Simulation summary

monoclinic Ni3Cu5 [P2/m]
functional: DFT (PBE)
cell volume V: 91.51 Å³
number of atoms in the cell: 8
volume per atom: 11.44 Å³

trigonal Ge3Sn3S4Se2 [P3m1]
functional: PET-OMat-S (machine-learned potential)
cell volume V (Z = 1): 289.6 Å³
volume per atom: 24.13 Å³

trigonal zinc silicon nitride [P3m1]
functional: revPBE+D3(BJ)
cell volume V (4 atoms): 41.54 Å³

hexagonal CrMoRu6 [P-6m2]
functional: MACE-MPA-0 (machine-learned potential)
cell volume V (Z = 1): 112.1 Å³

monoclinic C16H28N2O2Zn [C2]
functional: rVV10
cell volume V (196 atoms): 1667 Å³

rhombohedral NiAl2SiO6 [R3]
functional: r2SCAN+U
cell volume V (hexagonal axes, Z = 3): 256.5 Å³

fluorite-type chromium dioxide [Fm-3m]
functional: WC
cell volume V: 101.3 Å³
number of formula units Z: 4

Sr4MoWO8 [Cmmm]
functional: MACE-MPA-0 (machine-learned potential)
cell volume V: 418.6 Å³
number of formula units Z: 2